a learned potential, harmonic, on a structure that the potential relaxed and DFT didn't gives Ta2Ti24O53 in C2 an upper edge divided by lower edge of the lowest-frequency gap in the phonon spectrum computed with a machine-learning force field (1 without a gap) of 1, a zero-point energy from a machine-learned potential of 74.6 meV per atom and a MLIP vibrational entropy S_vib at 298 K of 1304 J/(mol K). PET-MAD, harmonic, on a structure that the potential relaxed and DFT didn't predicts that Al3YS6 in C2/c has an upper edge divided by lower edge of the lowest-frequency gap in the phonon spectrum computed with a machine-learning force field (1 without a gap) of 1, a zero-point energy from a machine-learned potential of 48.2 meV per atom and a MLIP vibrational entropy S_vib at 298 K of 250 J/(mol K).